{"compound": "C17H22O5S", "space_group": "P1", "system": "under 6 GPa pressure", "method": "rVV10", "maximum first-shell bond length around sulfur [Å]": 1.835, "relative volume change [%]": -18.29}